Computed values

Q: What does r2SCAN+rVV10 give for BaAt3 (P21/m)?
A: The mean Bader charge (Ba) is 1.45 e and the mean Bader charge (At) is -0.48 e.

Task: estimate the DFT (r2SCAN) result for NaPbF3 (R3c).
Answer: mean Bader charge (Na) 0.90 e, mean Bader charge (Pb) 1.57 e and mean Bader charge (F) -0.82 e

Q: What does r2SCAN+rVV10 give for CsThTe2Br (P21/m)?
A: The mean Bader charge (Cs) is 0.81 e, the mean Bader charge (Th) is 2.13 e, the mean Bader charge (Te) is -1.12 e and the mean Bader charge (Br) is -0.70 e.

Task: estimate the DFT (r2SCAN) result for MgPt2Au (I4/mmm).
Answer: mean Bader charge (Mg) 1.66 e, mean Bader charge (Pt) -0.63 e and mean Bader charge (Au) -0.40 e

Q: What does DFT (r2SCAN) give for L10 FePt (P4/mmm)?
A: The mean Bader charge (Fe) is 0.78 e and the mean Bader charge (Pt) is -0.78 e.

Task: estimate the r2SCAN+rVV10 result for Y7IrBr12 (R-3).
Answer: mean Bader charge (Y) 1.81 e, mean Bader charge (Ir) -3.49 e and mean Bader charge (Br) -0.77 e

Q: What does DFT (r2SCAN) give for Pd2In2Bi (P4/mbm)?
A: The mean Bader charge (Pd) is -0.62 e, the mean Bader charge (In) is 0.54 e and the mean Bader charge (Bi) is 0.15 e.

Task: estimate the DFT (r2SCAN) result for Sr5LaMg6 (Immm).
Answer: mean Bader charge (Sr) 1.14 e, mean Bader charge (La) 0.60 e and mean Bader charge (Mg) -1.05 e

Task: estimate the DFT (r2SCAN) result for BiMgMnO6 (P-1).
Answer: mean Bader charge (Bi) 2.58 e, mean Bader charge (Mg) 1.78 e, mean Bader charge (Mn) 2.00 e and mean Bader charge (O) -1.06 e

Task: estimate the DFT (r2SCAN) result for Ca8Rh3Pt2 (Cmmm).
Answer: mean Bader charge (Ca) 1.26 e, mean Bader charge (Rh) -1.91 e and mean Bader charge (Pt) -2.16 e

Task: estimate the DFT (r2SCAN) result for Zr3Ga3Al (C2/m).
Answer: mean Bader charge (Zr) 1.30 e, mean Bader charge (Ga) -1.52 e and mean Bader charge (Al) 0.65 e

Task: estimate the DFT (r2SCAN) result for SrZr2F11 (Ibam).
Answer: mean Bader charge (Sr) 1.77 e, mean Bader charge (Zr) 2.91 e and mean Bader charge (F) -0.69 e